First-principles data

Hf2TiO6 (space group Pbcn) by r2SCAN, harmonic, at constant volume -> harmonic heat capacity at 298 K by r2SCAN 169.2 J/(mol K)
gamma-Nb4N3 (space group I4/mmm) by r2SCAN, harmonic, at constant volume -> harmonic heat capacity at 298 K by r2SCAN 138.6 J/(mol K)
BaAlGe (space group P-6m2) by r2SCAN+rVV10, harmonic, at constant volume -> harmonic heat capacity at 298 K by r2SCAN 70.5 J/(mol K)
Ti5Ir (space group Cmmm) by r2SCAN, harmonic, at constant volume -> harmonic heat capacity at 298 K by r2SCAN 140.4 J/(mol K)
Ca4TlPb3 (space group Im-3m) by r2SCAN, harmonic, at constant volume -> harmonic heat capacity at 298 K by r2SCAN 195.2 J/(mol K)
wurtzite CdS by r2SCAN, harmonic, at constant volume -> harmonic heat capacity at 298 K by r2SCAN 46.4 J/(mol K) [observed: heat capacity 48.6 J/(mol K) (wurtzite, single crystal, 298 K)]
cubic Sc2O3 (space group Ia-3) by r2SCAN, harmonic, at constant volume -> harmonic heat capacity at 298 K by r2SCAN 94.0 J/(mol K) [observed: heat capacity 94.2 J/(mol K) (Mn2O3 type, 298 K)]
Ba3Hf2O7 (space group I4/mmm) by r2SCAN, harmonic, at constant volume -> harmonic heat capacity at 298 K by r2SCAN 254 J/(mol K)